Computed values

Q: What does r²SCAN with HSE06 band edges give for a substitutional N impurity at the O site in Zn₂MoO₄(TeO₃) (P2₁, #4) (site 2a at 0.5 0.11 0.73)?
A: The transition level ε(0/-) measured from the VBM is 1.69 eV and the transition level ε(0/-) measured down from the CBM is 3.11 eV.

Q: What does r²SCAN shifted to the HSE06 gap give for Pb₈O₅(AsO₄)₂ (C2/m, #12)?
A: The n(589 nm) at 43° from the a axis is 2.26, the index of refraction along b at a wavelength of 589 nm is 2.27 and the refractive index (589 nm, 35° from c) is 2.31.

Task: estimate the r²SCAN+rVV10 result for AgIn₅Se₄S₄ (P4̄2m, #111).
Answer: C11 50.3 GPa, C12 35.6 GPa, C13 25.9 GPa, C33 40.0 GPa, C44 18.5 GPa and C66 28.7 GPa

Task: estimate the r²SCAN+U result for CaNpVO₆ (P2₁/c, #14).
Answer: formation energy relative to the convex hull 32 meV/atom and D_calc 5.68 g cm⁻³